DFT results

Ba3YRhO6 (R-3c, #167) / r2SCAN meta-GGA / bulk modulus B: 109 GPa
Zn4O3S (I-42m) / MACE-MPA-0 (machine-learned potential) / bulk modulus B: 97 GPa